First-principles data

Within r2SCAN+rVV10, monolayer WS2 on Ti3C2Cl2 is found to have an energy per unit area to separate the interface into unrelaxed slabs of 0.305 J m⁻², an interfacial separation d$_{int}$ of 3.202 Å, a WF of the contact of 4.532 eV and a change in vacuum level upon adsorption of the 2D material of 0.136 eV.

monolayer PtSe2 on HfTe2 was studied in r2SCAN+rVV10, where its energy per unit area to separate the interface into unrelaxed slabs equals 0.250 J m⁻², its interfacial separation d$_{int}$ equals 3.532 Å, its WF of the contact equals 4.880 eV and its change in vacuum level upon adsorption of the 2D material equals 0.048 eV.

MoS$_{2}$ monolayer/ZrSiTe was studied in r2SCAN+rVV10, where its energy per unit area to separate the interface into unrelaxed slabs equals 0.292 J m⁻², its interfacial separation d$_{int}$ equals 3.489 Å, its WF of the contact equals 4.888 eV and its change in vacuum level upon adsorption of the 2D material equals 0.131 eV.

Within r2SCAN+rVV10, InSe monolayer/HfSiS is found to have an energy per unit area to separate the interface into unrelaxed slabs of 0.288 J m⁻², an interfacial separation d$_{int}$ of 3.12 Å, a WF of the contact of 4.75 eV and a change in vacuum level upon adsorption of the 2D material of -0.0278 eV.

monolayer MoSSe (S side down) on Au(100) was studied in r2SCAN+rVV10, where its energy per unit area to separate the interface into unrelaxed slabs equals 0.753 J m⁻², its interfacial separation d$_{int}$ equals 2.63 Å, its WF of the contact equals 5.18 eV and its change in vacuum level upon adsorption of the 2D material equals -0.959 eV.

Within r2SCAN+rVV10, MoSSe monolayer (S side down)/HfN(100) is found to have an energy per unit area to separate the interface into unrelaxed slabs of 1.61 J m⁻², an interfacial separation d$_{int}$ of 2.76 Å, a WF of the contact of 2.25 eV and a change in vacuum level upon adsorption of the 2D material of 1.86 eV.

Within r2SCAN+rVV10, WS$_{2}$ monolayer/W(110) is found to have an energy per unit area to separate the interface into unrelaxed slabs of 1.541 J m⁻², an interfacial separation d$_{int}$ of 2.379 Å, a WF of the contact of 4.904 eV and a change in vacuum level upon adsorption of the 2D material of -0.375 eV.

Within r2SCAN+rVV10, SnS monolayer/Cu$_{3}$Au(111) is found to have an energy per unit area to separate the interface into unrelaxed slabs of 0.927 J m⁻², an interfacial separation d$_{int}$ of 2.583 Å, a WF of the contact of 5.088 eV and a change in vacuum level upon adsorption of the 2D material of -0.863 eV.